Computed values

Compound & Symmetry & Case & Theory & Remark & Result \\
\hline
ordered Sc$_{0.8}$In$_{0.2}$N & C2/m, monoclinic & +1% isotropic strain within the (001) plane & DFT (PBEsol) & - & directionally averaged hole effective mass (harmonic mean) 0.561 m_e; energy difference ΔE with respect to the unstrained lattice 2.857 meV per atom; average in-plane normal stress (+ tensile, − compressive) 4.106 GPa \\
ordered Mg$_{0.5}$Zn$_{0.5}$Al$_2$O$_4$ & F-43m, cubic & - & DFT (PBEsol) & doubtful & directionally averaged hole effective mass (harmonic mean) 1.073 m_e \\
ScGaO$_3$ & Pnma, orthorhombic & - & DFT (r2SCAN) & doubtful & directionally averaged hole effective mass (harmonic mean) 1.436 m_e \\
Li2ZrN2 & P-3m1 & +0.8% biaxial strain in the (0001) plane & DFT (r2SCAN) & - & directionally averaged hole effective mass (harmonic mean) 0.516 m_e; energy difference ΔE with respect to the unstrained lattice 1.942 meV per atom; average in-plane normal stress (+ tensile, − compressive) 3.585 GPa \\
c-boron nitride & - & +2% isotropic strain within the (110) plane & DFT (PBEsol) & - & directionally averaged hole effective mass (harmonic mean) 0.535 m_e; energy difference ΔE with respect to the unstrained lattice 14.12 meV per atom; average in-plane normal stress (+ tensile, − compressive) 19.00 GPa \\
layered perovskite strontium orthotitanate & - & (001) in-plane biaxial strain of -3%, no out-of-plane cell relaxation & WC & - & directionally averaged hole effective mass (harmonic mean) 1.323 m_e; energy difference ΔE with respect to the unstrained lattice 28.71 meV per atom; average in-plane normal stress (+ tensile, − compressive) -12.38 GPa \\
HfZrN$_2$O & Cm, monoclinic & - & DFT (PBEsol) & - & directionally averaged hole effective mass (harmonic mean) 0.834 m_e \\
GaBPSb & P3m1, trigonal & - & DFT (PBEsol) & - & directionally averaged hole effective mass (harmonic mean) 0.234 m_e; G$_{VRH}$ 65.16 GPa; Hill-averaged Young's modulus 158.0 GPa; elastic stiffness c11 192.6 GPa; elastic stiffness c12 48.84 GPa \\
GeSi$_5$ & P3m1, trigonal & -2% isotropic strain within the (0001) plane & DFT (PBE) & - & directionally averaged hole effective mass (harmonic mean) 0.231 m_e; energy difference ΔE with respect to the unstrained lattice 11.53 meV per atom; average in-plane normal stress (+ tensile, − compressive) -4.523 GPa \\
ordered W$_{0.5}$Mo$_{0.5}$Se$_{1.5}$Te$_{0.5}$ & P2/m, monoclinic & - & PBE+D3(BJ) & - & directionally averaged hole effective mass (harmonic mean) 1.093 m_e \\
AlBPSb & P3m1 & at 9 GPa & DFT (r2SCAN) & - & directionally averaged hole effective mass (harmonic mean) 0.297 m_e \\
Li$_3$AgCl$_4$ & Pm-3m, cubic & - & DFT (PBE) & - & directionally averaged hole effective mass (harmonic mean) 0.593 m_e; mixing enthalpy with respect to Fm-3m AgCl and Fm-3m LiCl 32.23 meV per atom \\